First-principles data

Within GGA-PBEsol, RbZnInBr6 [P312] is found to have a softest optical mode frequency at q = 0 (negative if unstable) of 42.69 1/cm, an orientationally averaged electronic relative permittivity ε<sub>r</sub>,∞ of 3.394, an isotropically averaged refractive index n(λ → ∞) of 1.842 and a double refraction (n<sub>e</sub> − n<sub>o</sub>) of -0.211.